DFT results

When Pd2Al2GeSi (space group Pnma, no. 62) is calculated with DFT-r2SCAN, the net magnetic moment per f.u. is 0.00 μB.
When Sc5PSe4 (space group I4/m, no. 87) is calculated with r2SCAN+rVV10, the net magnetic moment per f.u. is 0.00 μB.
We ran DFT-PBE on HfPtBi (space group F-43m, no. 216) and found that its net magnetic moment per f.u. is 0.00 μB.
We ran DFT-r2SCAN on Ni2Pd9AlTe2 (space group P4/mmm, no. 123) (remark: the magnetic order is undecided) and found that its net magnetic moment per f.u. is 2.34 μB.
When cubic Laves phase UOs2 is calculated with DFT-r2SCAN, the net magnetic moment per f.u. is 2.02 μB.
We ran DFT-r2SCAN on Ba3Cu2In2O5Se2 (space group I4/mmm, no. 139) and found that its net magnetic moment per f.u. is 0.00 μB.
When PaFeAsN (space group P4/nmm, no. 129) is calculated with DFT-r2SCAN, the net magnetic moment per f.u. is 2.98 μB.
We ran r2SCAN+rVV10 on Li5RhPd4In6 (space group F-43m, no. 216) and found that its net magnetic moment per f.u. is 0.00 μB.
When RuPtAgAl (space group P-43m, no. 215) is calculated with DFT-r2SCAN (remark: doubtful; another spin order may be lower), the net magnetic moment per f.u. is 0.83 μB.
When CuNiFeKrS4 (space group C2/m, no. 12) is calculated with r2SCAN+rVV10, the net magnetic moment per f.u. is 0.00 μB.
We ran r2SCAN+U on Mg3Ni4O8 (space group R-3m, no. 166) and found that its net magnetic moment per f.u. is 0.00 μB.
We ran r2SCAN+U+rVV10 on VWO5 (space group P4/n, no. 85) and found that its net magnetic moment per f.u. is 0.00 μB.
We ran DFT-r2SCAN on MgMnPd2Te2 (space group P-4m2, no. 115) and found that its net magnetic moment per f.u. is 0.00 μB.
We ran r2SCAN+rVV10 on Ca4Se3S (space group Pm-3m, no. 221) and found that its net magnetic moment per f.u. is 0.00 μB.
We ran r2SCAN+rVV10 on Nb3Mn2FeSi3 (space group Amm2, no. 38) (remark: the magnetic order is undecided) and found that its net magnetic moment per f.u. is 2.51 μB.
When Fe3Pd2 (space group P4/mmm, no. 123) is calculated with DFT-r2SCAN, the net magnetic moment per f.u. is 9.82 μB.
When K2BeC6H3 (space group P-3c1) is calculated with r2SCAN+rVV10, the net magnetic moment per f.u. is 0.00 μB.
We ran r2SCAN+U on K2LiUBr6 (space group Fm-3m) and found that its net magnetic moment per f.u. is 3.0 μB.
We ran MS1 on NdRh2Ge2 (space group I4/mmm, no. 139) (remark: other calculations of this phase find no net moment) and found that its net magnetic moment per f.u. is 3.21 μB.
We ran DFT-PBEsol on Ti5Cu3Ga2 (space group P3m1, no. 156) and found that its net magnetic moment per f.u. is 0.30 μB.
When potassium orthovanadate (K3VO4) (space group P2_13, no. 198) is calculated with DFT-r2SCAN, the net magnetic moment per f.u. is 0.00 μB.
We ran DFT-r2SCAN on Ga2HfO5 (space group Cmcm, no. 63) and found that its net magnetic moment per f.u. is 0.00 μB.
When Li2Mn(CO3)2(O2) (space group C2/c) is calculated with r2SCAN+U, the net magnetic moment per f.u. is 0.00 μB.
When (NO2)PF6 (space group C2/m, no. 12) is calculated with optB86b-vdW, the net magnetic moment per f.u. is 0.00 μB.
We ran DFT-r2SCAN on lacunar spinel V4GaS8 (space group F-43m, no. 216) and found that its net magnetic moment per f.u. is 5.00 μB.
When Fe2PdMn6 (space group C2/m) is calculated with DFT-r2SCAN (remark: not the ground state; doubtful), the net magnetic moment per f.u. is 2.46 μB.
When ZrTiZn4 (space group Pmmm, no. 47) is calculated with DFT-r2SCAN, the net magnetic moment per f.u. is 0.00 μB.
We ran DFT-r2SCAN on RbBa3Sr4Ir4Ta4O24 (space group P-43m, no. 215) (remark: the magnetic order is undecided) and found that its net magnetic moment per f.u. is 0.92 μB.
We ran r2SCAN+rVV10 on KV2F6 (space group Ima2, no. 46) and found that its net magnetic moment per f.u. is 5.00 μB.
We ran DFT-r2SCAN on BaZn3V2O8(OH)2 (space group R-3m, no. 166) and found that its net magnetic moment per f.u. is 0.00 μB.
When Sc3Co (space group Pnma) is calculated with DFT-r2SCAN (remark: the magnetic order is undecided), the net magnetic moment per f.u. is 0.00 μB.
We ran r2SCAN+U on Ni4Nb2O9 (space group Pbcn) and found that its net magnetic moment per f.u. is 0.00 μB.